Computed values

AlSnSe in R-3m was studied in r2SCAN+rVV10, where its resistivity times mean free path along worst axis equals 221 ×10⁻¹⁶ Ω m².

Within HSE06, PbNi(SO4)2 in C2/m is found to have a sizes of the largest moments within atomic spheres (Ni) of 1.75 μB.

Holes in GaS in R-3m was studied in r2SCAN + spin-orbit coupling, where its highest power factor over relaxation time (300 K) equals 7.3 ×10¹⁰ W/(m K² s), its highest power factor over relaxation time (600 K) equals 17 ×10¹⁰ W/(m K² s) and its highest power factor over relaxation time (900 K) equals 28 ×10¹⁰ W/(m K² s).

Within HSE06, chromyl fluoride in P21/c is found to have a calculated least direct gap of 4.21 eV and a calculated band gap with spin-orbit coupling of 4.21 eV.

Within r²SCAN, CaPdAs in I41md is found to have a permittivity at 633 nm (ε1) of -0.04 and a permittivity at 633 nm (ε2) of 13.

Mobile electrons in AgCuCdSiTe4 in I-4 was studied in HSE06 + spin-orbit coupling, where its highest power factor over relaxation time (with a coefficient of at least 100 microvolt per K, 300 K) equals 4.4 ×10¹⁰ W/(m K² s).

SrWF6 in R-3 was studied in r2SCAN+U, where its net magnetic moment equals 0.2 μB per atom.

Cs4Sn3Br10 in I4/mmm was studied in HSE06, where its calculated least direct gap equals 1.13 eV, its calculated band gap with spin-orbit coupling equals 0.89 eV and its calculated least direct gap with spin-orbit coupling equals 0.89 eV.